AM05 gives Ba2PbSiSe6 (C2) (remark: doubtful: the cell and its end members may not have kept one structure) a ΔH_mix relative to BaSiSe3 (C2/m) and BaPbSe3 (C2/m) of 48.15 meV/atom.